PET-MAD-S 1.6+D3(BJ) (machine-learned potential) run on In4Ga2Te3Se3 (space group P3m1) finished: unit cell volume (Z = 1) = 366.9 Å³, volume per atom = 30.57 Å³
r2SCAN+rVV10 run on W3S7 (space group P2) finished: unit cell volume (60 atoms) = 1205 Å³
PET-OMat-S (machine-learned potential) run on rock salt nickel(II) oxide (remark: not the ground state) finished: unit cell volume = 75.45 Å³, number of formula units Z = 4
PBE run on Ca2In (space group Pnma) finished: unit cell volume (12 atoms) = 389.3 Å³
MACE-MPA-0 (machine-learned potential) run on Pb4TiRuTa2O12 (space group I4/mmm) finished: unit cell volume (40 atoms) = 533.0 Å³
r2SCAN run on Li2TlLuO4 (space group Pmc2_1) finished: unit cell volume = 191.8 Å³, number of formula units Z = 2
PET-MAD-S 1.6 (machine-learned potential) run on Fr2Na3Cl5 (space group C2/m) finished: unit cell volume = 624.7 Å³, number of formula units Z = 2, volume per atom = 31.23 Å³
PBEsol run on chalcopyrite zinc tin arsenide finished: unit cell volume (Z = 4) = 401.4 Å³, volume per atom = 25.09 Å³
Tersoff (force field) run on alpha-cristobalite silicon dioxide (space group P4_32_12) finished: unit cell volume (12 atoms) = 183.7 Å³, volume per atom = 15.31 Å³
r2SCAN+D3(BJ) run on C20H16 (space group P-1) (remark: doubtful: the cell isn't fully relaxed) finished: unit cell volume (72 atoms) = 642.1 Å³, volume per atom = 8.919 Å³
r2SCAN run on Mg5NiCu4 (space group P4/mmm) finished: unit cell volume (Z = 1) = 148.9 Å³
SevenNet-l3i5 (machine-learned potential) run on Hf2TiN2O (space group I4/mmm) finished: unit cell volume = 133.1 Å³, number of atoms in the cell = 12